Simulation summary

compound; symmetry; method; result
BaPt2Sn2; #129; r2SCAN; "energy above hull 11 meV/atom; cohesive energy 4.84 eV/atom; states at Fermi level 0.47 per eV per atom; unenhanced Sommerfeld coefficient 5.60 mJ/(mol K²); density 10.46 g/cm³; formation energy with spin-orbit coupling -0.826 eV/atom"
Zr3CrCo8; #160; r2SCAN; "energy above hull 38 meV/atom; cohesive energy 5.03 eV/atom; states at Fermi level 1.01 per eV per atom; unenhanced Sommerfeld coefficient 28.4 mJ/(mol K²); density 8.14 g/cm³"
Pt2Ag4Au3; #12; r2SCAN; "energy above hull 31 meV/atom; cohesive energy 3.72 eV/atom; states at Fermi level 0.33 per eV per atom; unenhanced Sommerfeld coefficient 7.11 mJ/(mol K²); density 15.53 g/cm³; formation energy with spin-orbit coupling -0.037 eV/atom"
Nb2Au2Al; #65; r2SCAN; "energy above hull 39 meV/atom; cohesive energy 4.94 eV/atom; states at Fermi level 0.72 per eV per atom; unenhanced Sommerfeld coefficient 8.45 mJ/(mol K²); density 11.78 g/cm³; formation energy with spin-orbit coupling -0.308 eV/atom"
LaAuZn2Al; #44; r2SCAN; "energy above hull 28 meV/atom; cohesive energy 3.36 eV/atom; states at Fermi level 0.52 per eV per atom; unenhanced Sommerfeld coefficient 6.15 mJ/(mol K²); density 8.09 g/cm³; formation energy with spin-orbit coupling -0.597 eV/atom"
ScRhZn2; #139; r2SCAN; "energy above hull 58 meV/atom; cohesive energy 3.72 eV/atom; states at Fermi level 0.30 per eV per atom; unenhanced Sommerfeld coefficient 2.84 mJ/(mol K²); density 7.63 g/cm³"
Pd4AuZn5; P4/mmm; r2SCAN; "energy above hull 8 meV/atom; cohesive energy 3.23 eV/atom; states at Fermi level 0.24 per eV per atom; unenhanced Sommerfeld coefficient 5.7 mJ/(mol K²); density 11.04 g/cm³; formation energy with spin-orbit coupling -0.515 eV/atom"
Ta5Ru6Sn; #10; r2SCAN; "energy above hull 42 meV/atom; cohesive energy 7.11 eV/atom; states at Fermi level 0.54 per eV per atom; unenhanced Sommerfeld coefficient 15.4 mJ/(mol K²); density 14.28 g/cm³; formation energy with spin-orbit coupling -0.378 eV/atom"
LaPdSn5; #123; r2SCAN; "energy above hull 115 meV/atom; cohesive energy 3.86 eV/atom; states at Fermi level 0.53 per eV per atom; unenhanced Sommerfeld coefficient 8.68 mJ/(mol K²); density 7.74 g/cm³; formation energy with spin-orbit coupling -0.384 eV/atom"
SrRh4As12; #204; r2SCAN; "energy above hull 47 meV/atom; cohesive energy 3.97 eV/atom; states at Fermi level 0.54 per eV per atom; unenhanced Sommerfeld coefficient 21.6 mJ/(mol K²); density 7.29 g/cm³"
Ta2Zn3Al3; #47; r2SCAN; "energy above hull 70 meV/atom; cohesive energy 4.10 eV/atom; states at Fermi level 0.31 per eV per atom; unenhanced Sommerfeld coefficient 5.84 mJ/(mol K²); density 8.80 g/cm³; formation energy with spin-orbit coupling -0.209 eV/atom"
Hf3CuC; Cmcm; r2SCAN; "energy above hull 0.0 meV/atom; cohesive energy 6.67 eV/atom; states at Fermi level 0.39 per eV per atom; unenhanced Sommerfeld coefficient 4.55 mJ/(mol K²); density 12.38 g/cm³; formation energy with spin-orbit coupling -0.559 eV/atom"
BaPtZn4; #51; r2SCAN; "energy above hull 71 meV/atom; cohesive energy 2.66 eV/atom; states at Fermi level 0.49 per eV per atom; unenhanced Sommerfeld coefficient 6.90 mJ/(mol K²); density 7.75 g/cm³; formation energy with spin-orbit coupling -0.381 eV/atom"
Mg3Pt2Zn4; #164; r2SCAN; "energy above hull 103 meV/atom; cohesive energy 2.93 eV/atom; states at Fermi level 0.24 per eV per atom; unenhanced Sommerfeld coefficient 5.13 mJ/(mol K²); density 8.81 g/cm³; formation energy with spin-orbit coupling -0.435 eV/atom"
CaAuIn; P63/mmc; r2SCAN; "energy above hull 43 meV/atom; cohesive energy 3.36 eV/atom; states at Fermi level 0.42 per eV per atom; unenhanced Sommerfeld coefficient 2.94 mJ/(mol K²); density 8.22 g/cm³; formation energy with spin-orbit coupling -0.739 eV/atom"
Ca2Ni16Ga; R3m; r2SCAN; "energy above hull 29 meV/atom; cohesive energy 4.37 eV/atom; states at Fermi level 1.02 per eV per atom; unenhanced Sommerfeld coefficient 45.6 mJ/(mol K²); density 7.63 g/cm³"